Y2CrVO8 in F222, No. 22 by r²SCAN+U => bulk modulus B 138 GPa
Ba2SrTeO6 in R-3, No. 148 by r2SCAN => electron Fröhlich coupling constant 2.61, e⁻ polaron binding energy 129 meV, electron polaron effective mass 0.81 m₀, hole polaron coupling constant (Froehlich alpha) 7.56, mean energy of the longitudinal polar phonons 48 meV
Pd9AuBi2 in P4/mmm, No. 123 by r2SCAN => density of states at the Fermi level with spin-orbit coupling 0.52 per eV per atom
ScTiNi2 in P4/mmm, No. 123, (110) surface plane, 4.3 Å thick film by r2SCAN => calculated band gap E_g 0.0 eV
ThSe2 in Pnma, at 300 K by r²SCAN+rVV10 => frequency ω at which the normalized cumulative κ_L reaches 50% 39 cm⁻¹, frequency ω at which the normalized cumulative κ_L reaches 90% 128 cm⁻¹
Ba3Ag4In2 in C2/m, No. 12 by r2SCAN => absorption cross section per unit volume of a small sphere in water from 400 to 700 nm 34 μm²/μm³, absorption cross section per unit volume of a small sphere in water from 700 to 1350 nm 6.2 μm²/μm³
RbCrTiV2O8 in Cm, No. 8 by r2SCAN => enthalpy of formation -2.7 eV per atom
Sr2CaAs2 in P-3m1 by r²SCAN+rVV10 => energy above hull (E_hull) 80 meV/atom, E_coh 3.74 eV per atom, D_calc 3.96 g/cm^3
C8H7CuO2S in Pc, No. 7 by r²SCAN+rVV10 shifted to the HSE06 gap => calculated E_onset − E_g 0.39 eV, absorption threshold for vertical transitions at α = 10 μm⁻¹ 3.77 eV, direct optical absorption coefficient α at λ = 589 nm 0.00 per μm, ideal solar cell efficiency for a 0.5 μm thick absorber with direct absorption only 9.5 %
film of largely disordered Ti3Pb on HfO2 by r²SCAN with HSE06 band edges (remark: a learned potential made the glass; doubtful) => p-type Schottky barrier 4.429 eV
benitoite-type KCaP3O9, positive charge carriers (holes) by HSE06+SOC => absolute Seebeck coefficient S(T = 900 K) at doping level N = 1e+18 cm⁻³ 795 uV/K, absolute Seebeck coefficient S(T = 900 K) at doping level N = 1e+19 cm⁻³ 597 uV/K, absolute Seebeck coefficient S(T = 900 K) at doping level N = 1e+20 cm⁻³ 398 uV/K, absolute Seebeck coefficient S(T = 900 K) at doping level N = 1e+21 cm⁻³ 198 uV/K
C6H18Cl4MnN2 in P21/c by r²SCAN+rVV10 (remark: has imaginary modes) => maximum phonon frequency 3290 cm⁻¹, highest Γ-point LO phonon wavenumber 3290 cm⁻¹
Ti2WAl in Fm-3m, No. 225 by MS2 => density of states within about 0.2 eV of the Fermi energy 0.670 states/eV per atom, average Fermi velocity 3.268 10⁵ m/s
CaSnTe2 in P4/mmm, No. 123 by PBEsol => bulk modulus B 44 GPa
TaRhZn2 in P4mm, No. 99 by r2SCAN => enthalpy of formation -0.3 eV per atom
RaThAs2 in R-3m by r²SCAN+rVV10 => barycentre of the filled part of the As 4p band referenced to the valence band edge E_v -1.25 eV
Cu4In4PTe7 in F-43m, No. 216 by r2SCAN => magnetization M 0.0 μB/atom
Sr2GeN2 in Cmce, No. 64 by r²SCAN+SOC (remark: The undoped crystal's own electrons and holes change the coefficient by 10 μV/K or more up to 10²⁰ per cm³ at 300 K, up to 10²⁰ at 600 K and up to 10²⁰ at 900 K, and the second set's often at heavier doping and lower temperature too. Those values, of which some even have their sign reversed, hang on the overlap, and on giving electrons and holes the same relaxation time. r2SCAN can close a real gap. HSE06 gives these bands a gap of 0.01 eV) => intrinsic σ/τ along c at 600 K 9.2 ×10¹⁸ per Ω m s, intrinsic σ/τ along c at 900 K 11 ×10¹⁸ per Ω m s
Ir5Cd2GaB2 in P4/mbm by r2SCAN => cell volume per atom 13 Å³/atom
Sr6GaN5 in P63/mcm, No. 193 by HSE06 => calculated band gap E_g 1.2 eV
CsH4F5 in I41/a, No. 88 by r2SCAN => mean net atomic charge of Cs from Bader analysis 0.96 e, mean net atomic charge of H from Bader analysis 0.75 e, mean net atomic charge of F from Bader analysis -0.79 e
Hf3NiAl3Si2 in P-62m, No. 189 by r2SCAN => 5d-projected local density of states at the Fermi level per eV per hafnium atom 0.91, 3d-projected local density of states at the Fermi level per eV per nickel atom 0.57, 3p-projected local density of states at the Fermi level per eV per aluminum atom 0.15, 3p-projected local density of states at the Fermi level per eV per silicon atom 0.10
ordered Hf0.5Zr0.5In3 in P4/nmm, No. 129, 2:2 superlattice by PBEsol => enthalpy of formation -0.2 eV per atom
BaNiPu2S4 in Cmcm, No. 63 by HSE06 => calculated band gap E_g 0.1 eV